First-principles data

When Ag₆Cu₂Zn [Fmmm] is calculated with GGA-PBEsol, the unit cell volume (Z = 4) is 545.2 Å³.
We ran GGA-PBEsol on rock-salt HoSb and found that its unit cell volume (8 atoms) is 230.1 Å³.
We ran GGA-PBEsol on ScMo₂Ga₄ [I4/mmm] and found that its unit-cell volume is 223.5 Å³ and its number of atoms in the cell is 14.
When Al₂AsSb [P3m1] is calculated with PET-MAD-S 1.6 (machine-learned potential), the unit cell volume is 104.8 Å³, the number of formula units Z is 1 and the volume per atom is 26.19 Å³.
We ran GGA-PBEsol on BaCl₂ [Pnma] and found that its unit cell volume is 338.5 Å³ and its number of atoms in the cell is 12.
We ran r²SCAN on CdSnMoO₆ [P312] and found that its cell volume (Z = 1) is 115.3 Å³.
We ran r²SCAN on TaRh [P2₁/m] and found that its cell volume V is 63.23 Å³ and its number of atoms in the cell is 4.
When C₁₀H₁₀I₄N₂Zn [P2₁/c] is calculated with r2SCAN+D3(BJ), the conventional cell volume is 1709 Å³, the number of atoms in the cell is 108 and the volume per atom is 15.82 Å³.
We ran r2SCAN+rVV10 on C₁₈H₁₇FO₂S [P1̄] and found that its unit cell volume is 728.5 Å³ and its number of atoms in the cell is 78.
We ran r²SCAN on NiPtGe [P4/nmm] and found that its volume of the conventional unit cell (6 atoms) is 81.42 Å³.
When Pd₂PtAl₃ [P4/mmm] is calculated with HSE, the conventional cell volume (6 atoms) is 85.68 Å³.
We ran LDA on In₄NSb₃ [Amm2] and found that its conventional cell volume (16 atoms) is 447.8 Å³.